Calculated properties

According to r²SCAN, Pb2Bi2O4Te (No. 139) has a unit cell volume (18 atoms) of 372.6 Å³.